First-principles data

Li2PdGa (F-43m), (111) surface by r²SCAN → surface energy 0.77 J/m2
monoclinic aluminum orthoniobate(001) surface (C2/m) by r²SCAN → surface energy 0.89 J/m2
GaTaSi(111) surface (Cmcm) by r²SCAN → surface energy 1.66 J/m2
Be4Ac3NdO10(10-1) surface (P1) by r²SCAN (remark: perhaps lowered by a distortion) → surface energy 1.38 J/m2